First-principles data

Li$_{6}$TeS$_{2}$ [I4/mmm]
functional: r2SCAN shifted to the HSE06 gap
direct absorption edge (α = 1 μm⁻¹): 4.29 eV
theoretical absorption onset energy minus bandgap: 1.15 eV
direct absorption edge (α = 10 μm⁻¹): 5.14 eV
absorption coefficient at 589 nm from direct transitions: 0.00 per μm
theoretical maximum power conversion efficiency of a 0.5 μm thick solar cell from direct absorption: 0.4 %

SrPbN$_{2}$ [I-42d]
functional: mBEEF
atomic volume: 18.8 A^3/atom